Task: estimate the r²SCAN+rVV10 result for HfTaTeSSe$_{2}$ [Pm, No. 6] (+2.4% biaxial strain parallel to (001)).
Answer: unit-cell edge length a 6.438 angstrom, cell length b 3.707 angstrom, lattice parameter c 25.00 angstrom, density 7.539 g/cm^3, ⟨d$_{NN}$⟩ 2.620 angstrom and shortest Ta–neighbor distance in the first coordination shell 2.511 angstrom